Simulation summary

According to PBEsol, Si: silicon with 1 B, 1 N and 2 H added, and 1 Si removed, structure dc87a0 has an E$_{rel}$ (start = 0) of -3.25 eV.